Q: What does r²SCAN give for La₄MgZn₂ intermetallic [R-3m, rhombohedral]?
A: The unscreened plasma energy of the conduction electrons is 2.58 eV, the lowest unscreened intraband plasma energy over electric-field directions is 2.39 eV, the first (lowest) plasmon energy is 11.14 eV, the negative of the ratio of the real to the imaginary part of the permittivity at 633 nm is 0.16, the solar absorptance α_s (opaque) is 39 % and the visible transmittance T_vis at a film thickness of 10 nm is 23 %.

Q: What does HSE give for interstitial Cu in amorphous WO3 (mean over sites) (remark: this method failed its lab check; a learned potential made the glass)?
A: The trap level E_t − E_v (+2/+1) is 2.47 eV and the trap depth E_c − E_t (+2/+1) is 1.30 eV.

Task: estimate the HSE result for MoP₂ (molybdenum diphosphide) [C2/m, monoclinic] (-1.5% biaxial strain parallel to (001)).
Answer: electronic DOS in a window of about ±0.2 eV centered on the Fermi energy 0.113 states/eV per atom, strain energy per atom 8.400 meV atom⁻¹ and average in-plane stress (tensile positive) -6.494 GPa

Q: What does r²SCAN give for Sr₄Pd intermetallic [Pm-3m, cubic]?
A: The G is 12.0 GPa, the modulus of elasticity is 30.0 GPa, the Poisson's coefficient ν is 0.25, the calculated density is 3.33 g/cm3, the bulk modulus is 20.2 GPa and the universal anisotropy is 0.03.

Task: estimate the r2SCAN+U shifted to the HSE06 gap result for rubidium strontium cobalt oxide (RbSr₂CoO₄) [Cmcm, orthorhombic].
Answer: direct absorption onset at α = 1 μm⁻¹ 3.45 eV, theoretical offset of the absorption onset above the band gap 0.39 eV, direct absorption onset at α = 10 μm⁻¹ 4.27 eV, coefficient of direct absorption for 589 nm light 0.00 per μm and photovoltaic efficiency limit of a 0.5 μm film from direct optical transitions 2.0 %

Q: What does r2SCAN+U give for zinc manganese fluoride (ZnMnF₄) [C2/c, monoclinic]?
A: The E_form is -2.73 eV/atom.

Task: estimate the GGA-PBEsol result for calcium magnesium selenide (CaMgSe₂) [R-3m, rhombohedral].
Answer: minimum optical phonon frequency ω_min at the Γ point (imaginary modes negative) 116.4 cm-1, ⟨ε_∞⟩ 6.241, polarization-averaged long-wavelength refractive index 2.498 and refractive index difference n_e − n_o 0.011

Q: What does PET-OMat-S (machine-learned potential) give for MgZnSSe [P6₃mc, hexagonal]?
A: The E_form is -1.06 eV/atom.

Task: estimate the r2SCAN+rVV10 result for Sn (100) (I4₁/amd) grown on Gd₂O₃ (110) (Ia-3) (remark: this method failed a lab check: work of separation).
Answer: ideal work of separation 0.88 J m-2

Q: What does r²SCAN give for Ca₂LaIn₃ intermetallic [Cmmm, orthorhombic]?
A: The bulk modulus B_0 is 42 GPa.

Task: estimate the r2SCAN+SOC result for Sc3Rh2Pt [P4/mmm] (-1% biaxial strain in the (001) plane) (remark: doubtful: the k-mesh, or the interpolation on it, may be too coarse).
Answer: electronic DOS in a window of about ±0.2 eV centered on the Fermi energy 0.396 states/eV per atom, strain energy per atom 2.410 meV atom⁻¹ and average in-plane stress (tensile positive) -2.373 GPa

Q: What does r²SCAN give for calcium ruthenium oxide (CaRu₂O₆) [Pnma, orthorhombic]?
A: The V_zz(Ca) is 1.53 ×10²¹ V/m², the (V_xx − V_yy)/V_zz at the Ca site is 0.67, the magnitude of the Ca quadrupole coupling constant is 1.51 MHz, the position of the highest-frequency peak in the calcium NQR spectrum is 0.308 MHz, the V_zz(Ru) is -1.73 ×10²¹ V/m² and the (V_xx − V_yy)/V_zz at the Ru site is 0.33.

Q: What does r²SCAN give for hafnium replacing tungsten in VWGeSi₃ [Amm2, orthorhombic] (site fraction 1/6)?
A: The electronic DOS in a window of about ±0.4 eV centered on the Fermi energy is 0.302 states/eV per atom.

Task: estimate the HSE result for strontium manganese tantalum oxide (Sr₂MnTaO₆) [P2₁/c, monoclinic].
Answer: theoretical direct gap E_g^dir 2.80 eV and theoretical E_g (with SOC) 2.47 eV

Task: estimate the r2SCAN with HSE06 band edges result for FeTi on amorphous Al2O3 (remark: a learned potential made the glass; doubtful).
Answer: hole barrier height 4.83 eV

Q: What does r²SCAN give for niobium palladium arsenide (Nb₅Pd₄As₄) [I4/m, tetragonal]?
A: The 400–700 nm absorption cross section per volume of a sphere in water in the small-particle limit is 13 μm²/μm³ and the 700–1350 nm absorption cross section per volume of a sphere in water in the small-particle limit is 4.7 μm²/μm³.

Q: What does r2SCAN and r2SCAN+rVV10 give for cesium gold selenide (CsAu₃Se₂) [P-3m1, trigonal]?
A: The static dielectric constant ε_0 is 8.1.

Q: What does r2SCAN+U give for SrV(PO₄)₂ [C2/m, monoclinic]?
A: The conduction-band effective mass is 7.10 m₀.

Task: estimate the r²SCAN result for cesium cobalt osmium phosphide (CsCoOsP₂) [I-4m2, tetragonal].
Answer: Fermi-level density of states 0.30 per eV per atom

Q: What does r²SCAN give for Ni₄Cu₂Ag₂In₃Sn [Imm2, orthorhombic]?
A: The mean nearest-neighbour (NN) distance of tin for a coordination number of 6 is 2.601 Å.

Task: estimate the r2SCAN+rVV10 result for cesium cobalt zirconium selenide (CsCoZrSe₃) [P2₁/m, monoclinic].
Answer: convex hull distance ΔE_hull 0.0 meV atom⁻¹, cohesive energy (E_coh) 4.59 eV/atom and calculated density 5.30 g/cm3

Task: estimate the r²SCAN result for SrAu₂Sn₂ intermetallic [I4/mmm, tetragonal].
Answer: V_zz(Sr) -0.48 ×10²¹ V/m², (V_xx − V_yy)/V_zz at the Sr site 0.00, magnitude of the Sr quadrupole coupling constant 3.50 MHz, position of the highest-frequency peak in the strontium NQR spectrum 0.584 MHz, V_zz(Sn) 6.34 ×10²¹ V/m² and (V_xx − V_yy)/V_zz at the Sn site 0.00

Task: estimate the r²SCAN result for CoNi2PdAl4 [R-3m].
Answer: resistivity–mean free path product along the worst axis 20.4 ×10⁻¹⁶ Ω m²

Q: What does r2SCAN+U shifted to the HSE06 gap give for sodium calcium uranium chloride (Na₂CaUCl₈) [P2/m, monoclinic]?
A: The long-wavelength refractive index is 1.67, the ε_∞ is 2.78, the index of refraction at 589 nm is 1.69, the birefringence Δn at long wavelengths is 0.044, the birefringence at a wavelength of 589 nm is 0.049 and the reciprocal dispersive power is 35.

Q: What does r²SCAN give for CaPtAl intermetallic [Pbcm, orthorhombic] (remark: metallic, and in good metals electrons carry most of the heat)?
A: The bulk modulus divided by modulus of rigidity is 2.33, the compressional wave velocity is 4.21 km s⁻¹, the transverse wave speed c_T is 2.20 km s⁻¹, the mean acoustic wave velocity is 2.46 km s⁻¹, the Debye temperature θ_D is 267 K and the minimum lattice thermal conductivity is 0.63 W m-1 K-1.

Task: estimate the r2SCAN+U result for magnesium niobium vanadium oxide (MgNb₂V₂O₈) [C2, monoclinic].
Answer: theoretical direct gap E_g^dir 1.42 eV

Q: What does r2SCAN+rVV10 give for Rb2Y2ZrS6 [C2/m]?
A: The V_zz(Zr) is -0.74 ×10²¹ V/m², the (V_xx − V_yy)/V_zz at the Zr site is 0.45, the magnitude of the Zr quadrupole coupling constant is 3.14 MHz and the position of the highest-frequency peak in the zirconium NQR spectrum is 0.907 MHz.

Task: estimate the r2SCANh result for CaLaMgSbO₆ [Pc, monoclinic].
Answer: theoretical direct gap E_g^dir 5.83 eV and calculated density 5.72 g/cm3

Task: estimate the r²SCAN result for Zr₂FeGa₃ intermetallic [P6₃/mmc, hexagonal].
Answer: first-neighbor distance r(Fe–Ga) 2.59 Å, shortest Ga–Ga bond length 2.59 Å and first-neighbor distance r(Zr–Ga) 2.99 Å

Task: estimate the GGA-PBEsol result for V6CoPd [Pm-3].
Answer: electronic DOS in a window of about ±0.2 eV centered on the Fermi energy 1.270 states/eV per atom, G_Hill 101.6 GPa, E_Hill 264.5 GPa, elastic stiffness constant C11 403.8 GPa, elastic stiffness constant C12 131.4 GPa and elastic stiffness constant C44 83.38 GPa

Q: What does HSE give for cobalt nickel silicide (CoNiSi₂) [Pmm2, orthorhombic] (superlattice with a 3 + 3 repeat)?
A: The total magnetic moment per atom is 0.14 μ_B/atom.

Task: estimate the r2SCAN+rVV10 with HSE06 band edges result for interstitial Ca in Ca5Bi3F [I4/mcm] (in the growth that favours it most) (remark: further charges may be stable).
Answer: formation energy (charge +2, Fermi level at VBM) 3.15 eV and formation energy (charge +1, Fermi level at VBM) 2.97 eV